First-principles data

At the r²SCAN+rVV10 level, RbSrInBr6 (P-31c) shows an energy above hull of 51 meV/atom, a cohesive energy of 3.26 eV/atom and a density of 3.76 g/cm³.
According to HSE12, InAlAsSb(100) (Pmn21) (15.1 Å film) (remark: doubtful: it includes the strain energy of another functional's geometry) has a surface energy of 0.53 J/m2.
At the PET-OMAD-S (machine-learned potential) level, Li3PO4 (Pnma) (+1% biaxial strain in the (010) plane) shows a lowest optical phonon at the zone centre (negative if imaginary) of 84.33 cm⁻¹.
At the r2SCAN meta-GGA level, Ru6GeSi2 (P-62m) shows an energy of formation of -0.19 eV/atom.
At the r2SCAN meta-GGA level, Sr2PbF6 (Immm) (at 300 K) shows a cubic forces at classical thermal displacements percent of harmonic of 24, a four phonon percent of heat carrying phonons scattering of 10 and a tunnelling percent of conductivity of 13.
At the r2SCAN meta-GGA level, Mg4RhAu2 (R-3m) shows a states at Fermi level with spin-orbit coupling of 0.38 per eV per atom.
At the DFT (PBEsol) level, Sr4BaS5 (I4/mmm) shows a volume of 27.7 Å³/atom.
At the r²SCAN with HSE06 band edges level, nitrogen on the oxygen site (N_O) in perovskite strontium stannate (Pnma) (site 8d at 0.22 0.54 0.72) shows an emission width at 300 K (hole capture at charge -1) of 0.59 eV.
At the r2SCAN meta-GGA level, Ti3SnO8 (Immm) shows a mean electron mass of 1.10 m_e.
According to r²SCAN with spin–orbit coupling, holes in NaGaGe2O6 (C2/c) has a Seebeck coefficient at 900 K (doping 1e+18 per cm³) of 838 μV/K, a Seebeck coefficient at 900 K (doping 1e+19 per cm³) of 640 μV/K, a Seebeck coefficient at 900 K (doping 1e+20 per cm³) of 442 μV/K and a Seebeck coefficient at 900 K (doping 1e+21 per cm³) of 248 μV/K.
According to r2SCAN meta-GGA, a neutral Ga vacancy in BaAuGa (P213) (24-atom cell, from the pure elements) (remark: doubtful: it includes the strain energy of another functional's geometry) has a defect formation energy of 2.06 eV.
At the r2SCAN meta-GGA level, Ba2Pt4Zn3In (P-4m2) shows an interband ε2 (0.5 eV) of 52, an interband ε2 (0.75 eV) of 31, an interband ε2 (1 eV) of 30, an interband ε2 (1.25 eV) of 31, an interband ε2 (1.5 eV) of 28 and an interband ε2 (2 eV) of 14.
According to r²SCAN+rVV10, thorium triselenide (ThSe3) (P21/m) (remark: without LO-TO splitting) has a top optical phonon of 288 cm-1.
According to r²SCAN+rVV10, ZrTeS (P3m1) has a mean Bader basin volume (Zr) of 13.7 Å³, a mean Bader basin volume (Te) of 37.7 Å³ and a mean Bader basin volume (S) of 29.5 Å³.
At the r²SCAN with HSE06 band edges level, a uranium-on-thulium antisite (U_Tm) in Tm6UO12 (R-3) (remark: further charges may be stable) shows an emission width at 300 K (electron capture at charge +3) of 0.53 eV.
According to r2SCAN meta-GGA, MnIr5 (P2/m) has an elastic constant (C11) of 614 GPa, an elastic constant (C12) of 183 GPa, an elastic constant (C13) of 154 GPa, an elastic constant (C22) of 635 GPa, an elastic constant (C23) of 144 GPa and an elastic constant (C33) of 606 GPa.
At the HSE06 hybrid DFT level, MgZnO2 (R-3m) shows an electronic permittivity of 3.58, a refractive index of 1.89, a birefringence of 0.015, a reflectance below the gap of 0.095 and an electronic polarisability of 4.20 Å³ per formula unit.
According to HSE06 hybrid DFT, zinc on the mercury site (Zn_Hg) in AgCuHgSiSe4 (I-4) (1 in 4) has a substitution energy of -0.82 eV.
According to DFT (PBEsol), CaSn3Te4 (Pm-3m) has an energy of formation of -0.62 eV/atom.
At the r2SCAN meta-GGA level, Au2GaAl (R3m) shows a mean Bader basin volume (Au) of 25.4 Å³, a mean Bader basin volume (Ga) of 14.4 Å³ and a mean Bader basin volume (Al) of 7.1 Å³.
At the r²SCAN with HSE06 band edges level, selenium on the bromine site (Se_Br) in K2(OH)Br (P21/m) shows a unpaired electrons (charge +3) of 0.00, a unpaired electrons (charge +2) of 1, a unpaired electrons (charge 0) of 1 and a unpaired electrons (charge -1) of 0.00.
At the DFT-LDA level, AlP (P-6m2) shows a density of states within about 0.2 eV of the Fermi level of 0.317 states/eV per atom, a mean Fermi velocity of 11.38 10⁵ m/s and an energy relative to the zinc blende structure of 423.8 meV/atom.
At the r2SCAN meta-GGA level, double perovskite Gd2ZnTiO6 shows a bulk modulus of 183 GPa.
At the r2SCAN meta-GGA level, Ta5Nb4V (P4/mmm) shows an electrons per atom (filled shells, Ta 5d) of 4.0, a band centre from the Fermi level (filled shells, Ta 5d) of -1.73 eV, an electrons per atom (filled shells, Nb 4d) of 4.3, a band centre from the Fermi level (filled shells, Nb 4d) of -1.72 eV, an electrons per atom (filled shells, V 3d) of 3.8 and a band centre from the Fermi level (filled shells, V 3d) of -1.62 eV.
According to HSE06 hybrid DFT, Ta_i diffusion in zircon-type ZrSiO4 (q=+5) has a migration barrier (along [0 0 1]) of 1.71 eV.
According to HSE06 with spin–orbit coupling, n-type conduction in C10H14CuIS2 (C2/m) has a highest power factor over relaxation time (300 K) of 5.9 ×10¹⁰ W/(m K² s), a highest power factor over relaxation time (600 K) of 6.9 ×10¹⁰ W/(m K² s) and a highest power factor over relaxation time (900 K) of 5.9 ×10¹⁰ W/(m K² s).
At the r2SCAN meta-GGA level, SrPt3In3 (P63/m) shows a nearest neighbours (Pt–In) of 2.67 Å and a nearest neighbours (Sr–Pt) of 3.15 Å.
At the r²SCAN+U level, TiVO3 (R-3) shows a quadrupole coupling size (V) of 0.767 MHz, a highest NQR line (V) of 0.164 MHz, a field gradient Vzz (O) of -2.60 ×10²¹ V/m², a field gradient's asymmetry (O) of 0.46, a quadrupole coupling size (O) of 1.61 MHz and a highest NQR line (O) of 0.465 MHz.
According to r2SCAN meta-GGA, MgPd5Au2 (Pbam) has a mean interband ε2 from 800 to 2500 nm of 44.
According to r2SCAN meta-GGA, Bi4V2O11 (P-1) has an elastic constant (C24) of 8.4 GPa, an elastic constant (C25) of 8.4 GPa, an elastic constant (C26) of -15.1 GPa, an elastic constant (C34) of 11.7 GPa, an elastic constant (C35) of -3.3 GPa and an elastic constant (C36) of -6.5 GPa.
At the r²SCAN+rVV10 with HSE06 band edges level, Pbcm CaNb2O4(010) on R-3m Al4C3(0001) shows a valence offset (film less substrate) of 2.21 eV and a conduction offset (film less substrate) of 2.16 eV.
At the optPBE-vdW level, MnHgSe2 (R-3m) shows a volume of 24.8 Å³/atom.